Calculated properties

| Crystal | Symmetry | Functional | Plasma frequency [eV] | Rms Fermi velocity [×10⁵ m/s] | Resistivity times mean free path [×10⁻¹⁶ Ω m²] | Lowest plasma frequency [eV] | Highest plasma frequency [eV] | Resistivity times mean free path along best axis [×10⁻¹⁶ Ω m²] |
|---|---|---|---|---|---|---|---|---|
| Al2Co2Si | P-3m1 | r2SCAN | 5.00 | 4.52 | 9.86 | 4.12 | 5.38 | 8.55 |
| ZnTi6Sb | P-6m2 | r2SCAN | 1.91 | 1.78 | 25.5 | 1.40 | 2.66 | 13.5 |